Within r2SCAN+rVV10, a-Ta₂O₅–TiO₂–La₂O₃ (48.4 mol% Ta₂O₅, 41.3 mol% TiO₂, 10.3 mol% La₂O₃) (remark: a learned potential made the glass) is found to have a density of 6.67 g/cm³.
ZnInF3 (space group P63/mmc) was studied in r2SCAN meta-GGA, where its density equals 5.45 g/cm³, its energy above competing phases equals 72 meV/atom and its cohesive energy equals 3.53 eV/atom.